DFT results

r²SCAN predicts that HfMnCoAl (P4/nmm) has a largest local moment of 3.06 μ_B, a saturation magnetization of 0.34 T and an absolute spin polarisation at the Fermi level of 58 %. r²SCAN+rVV10 gives a (112)-oriented Cu2La4O surface (I4/mmm) a surface energy γ of 1.03 J/m². r²SCAN gives ZnCu2SiSe2S2 (Fmm2) (remark: signs depend on the cell's orientation) a SHG tensor component d32 of 15.8 pm/V, a SHG tensor component d33 of 12.6 pm/V and a SHG tensor component d31 of -4.80 pm/V. r²SCAN+U gives FeZr3F15 (R-3c) (at 300 K) a wavenumber below which modes carry 50% of the heat in a polycrystal with 100 nm grains of 75 cm^-1 and a wavenumber below which modes carry 90% of the heat in a polycrystal with 100 nm grains of 223 cm^-1. r²SCAN+rVV10 predicts that a film of TiN(100) on Be2C(111) (remark: this method failed a lab check: work of separation) has a separation work of 0.944 J/m². r²SCAN gives LaSc2Ga6 (P6/mmm) a La 5d contribution to N(EF) in states per eV per La atom of 0.71, a La 4f contribution to N(EF) in states per eV per La atom of 0.062, a Sc 3d contribution to N(EF) in states per eV per Sc atom of 0.91, a Ga 4s contribution to N(EF) in states per eV per Ga atom of 0.014 and a Ga 4p contribution to N(EF) in states per eV per Ga atom of 0.17. r²SCAN+rVV10 gives ReTl2Cl5F (I4mm) a conduction-band effective mass parallel to the ab plane of 6.0 m_0 and an electron effective mass along [001] of 11 m_0. r²SCAN+rVV10 gives BaPd2Se4 (P21/m) an elastic modulus c11 of 75.0 GPa, an elastic modulus c12 of 39.3 GPa, an elastic modulus c13 of 41.7 GPa, an elastic modulus c22 of 81.4 GPa, an elastic modulus c23 of 31.1 GPa and an elastic modulus c33 of 54.0 GPa. r²SCAN gives Sc2Ge (P4/nmm) an imaginary part of the interband dielectric function at 3 eV of 10 and an imaginary part of the interband dielectric function at 5 eV of 10. r²SCAN gives La2Ni4ZnSi3 (P-4m2) a DOS at EF of 0.55 per eV per atom. r²SCAN+rVV10 shifted to the HSE06 gap gives Ag2BiInS4 (Pmn21) a long-wavelength limit of the optical refractive index n∞ of 2.68, an electronic part of the relative permittivity (εel) of 7.18, an index of refraction at 589 nm of 3.03, a static electronic birefringence of 0.379, an optical anisotropy Δn (589 nm) of 0.630 and a direct absorption onset at α = 1 μm⁻¹ of 2.30 eV. r²SCAN+SOC gives hole carriers in AgLaO2 (R-3m) a thermoelectric power (TEP) at 900 K with doping of 1e+18 per cubic centimetre of 911 μV/K, a thermoelectric power (TEP) at 900 K with doping of 1e+19 per cubic centimetre of 713 μV/K, a thermoelectric power (TEP) at 900 K with doping of 1e+20 per cubic centimetre of 515 μV/K and a thermoelectric power (TEP) at 900 K with doping of 1e+21 per cubic centimetre of 319 μV/K.